Simulation summary

formula & space group & theory & remark & result \\
\hline
MgTaPd$_{6}$ & P4/mmm, No. 123 & GGA-PBEsol & - & unit cell volume (Z = 1) 119.3 Å³ \\
Pt2Mo-type VNi$_{2}$ & - & vdW-DF3-opt1 & - & unit cell volume (Z = 2) 66.08 Å³ \\
KAs$_{4}$N$_{3}$O$_{6}$ & P6/mmm, No. 191 & r2SCAN+D3(BJ) & - & volume of the unit cell (14 atoms) 220.4 Å³ \\
Ag$_{2}$HfGeO$_{5}$ & Pna2$_{1}$, No. 33 & r²SCAN & - & unit-cell volume (Z = 8) 1001 Å³ \\
Cu$_{2}$InAlSe$_{4}$ & I$\bar{4}$, No. 82 & r²SCAN & - & volume of the conventional unit cell (16 atoms) 368.9 Å³ \\
MgIn$_{8}$ & I4/mmm, No. 139 & PBEsol+D3(BJ) & - & conventional cell volume (Z = 2) 426.4 Å³ \\
BaCu$_{4}$O$_{5}$ & C2/m, No. 12 & r²SCAN & - & volume of the unit cell (Z = 16) 2077 Å³; volume per atom 12.98 Å³ \\
BaZrTi$_{2}$O$_{7}$ & C2, No. 5 & HSE06 & - & unit-cell volume 336.3 Å³; number of atoms in the cell 22 \\
InB$_{3}$O$_{6}$ & Ibam, No. 72 & r²SCAN & - & unit cell volume 370.0 Å³; number of formula units Z 4 \\
Mo3S2Se2Te2 & P3m1 & r2SCAN+D3(BJ) & - & volume of the conventional unit cell (9 atoms) 195.0 Å³ \\
Cd$_{2}$MnV$_{2}$O$_{8}$ & Cmce, No. 64 & PBE+U & - & unit cell volume (Z = 4) 706.7 Å³ \\
CoPdBiAs & Pmm2, No. 25 & GGA-PBEsol & - & cell volume (Z = 2) 141.2 Å³ \\
KAgB$_{2}$Br$_{8}$ & R$\bar{3}$, No. 148 & r2SCAN+rVV10 & - & unit-cell volume (hexagonal axes) 956.9 Å³; number of formula units Z 3 \\
KAgFeBr$_{5}$ & C2/c, No. 15 & r2SCAN+U+rVV10 & - & volume of the conventional unit cell 1012 Å³; number of atoms in the cell 32 \\
K$_{7}$CN$_{2}$ & C2/m, No. 12 & r²SCAN & - & unit cell volume 1961 Å³; number of atoms in the cell 40; volume per atom 49.03 Å³ \\
ZrSe & P63/mmc & LDA & - & volume of the conventional unit cell (4 atoms) 75.92 Å³ \\
NH$_{4}$In$_{2}$I$_{3}$ & Amm2, No. 38 & rev-vdW-DF2 & - & unit cell volume (Z = 2) 497.8 Å³ \\
LaYC$_{4}$ & C2/m, No. 12 & r²SCAN & - & cell volume V 185.5 Å³; number of atoms in the cell 12 \\
tungsten(IV) oxide & P2$_{1}$/c, No. 14 & GGA-PBE & - & cell volume V 123.0 Å³; number of atoms in the cell 12; volume per atom 10.25 Å³ \\
YIn2N3 & P-3m1 & GGA-PBE & - & volume of the conventional unit cell 81.66 Å³; number of formula units Z 1 \\
PdIn2Br4Cl2 & I4/mmm & SevenNet-0 (machine-learned potential) & - & cell volume V 533.5 Å³; number of formula units Z 2; volume per atom 29.64 Å³ \\
C$_{10}$H$_{10}$Cl$_{2}$CdN$_{6}$O$_{2}$ & P$\bar{1}$, No. 2 & rVV10 & - & cell volume 332.5 Å³; number of formula units Z 1 \\
Ge$_{4}$Si$_{9}$C & Cm, No. 8 & GFN1-xTB (tight binding) & - & unit-cell volume (Z = 2) 576.4 Å³; volume per atom 20.59 Å³ \\
elemental antimony & Fm$\bar{3}$m, No. 225 & LDA & - & volume of the unit cell (4 atoms) 105.5 Å³ \\
CuMnAs & P4/nmm, No. 129 & MACE-MPA-0 (machine-learned potential) & not the ground state & unit cell volume 88.06 Å³; number of atoms in the cell 6; volume per atom 14.68 Å³ \\
MgCN2 & I-42d & r²SCAN & - & volume of the unit cell 441.3 Å³; number of atoms in the cell 32 \\
Ag$_{2}$Tl$_{2}$AsCl & Pmn2$_{1}$, No. 31 & PET-MAD-S 1.6 (machine-learned potential) & - & conventional cell volume (Z = 2) 335.6 Å³ \\
TiGeO$_{4}$ & Cmmm, No. 65 & rigid-ion Morse (force field) & - & volume of the conventional unit cell 119.1 Å³; number of atoms in the cell 12 \\
AuSbTe$_{2}$ & Amm2, No. 38 & mBEEF & - & unit-cell volume (8 atoms) 207.4 Å³ \\
InAlN2 & P3m1 & r²SCAN & - & cell volume 51.74 Å³; number of formula units Z 1; volume per atom 12.94 Å³ \\
Au$_{3}$CuSi$_{4}$ & P2/m, No. 10 & GGA-PBEsol & - & unit cell volume (8 atoms) 134.8 Å³ \\
zinc molybdenum oxide & P6$_{3}$mc, No. 186 & GGA-PBE & - & volume of the unit cell (Z = 2) 314.3 Å³ \\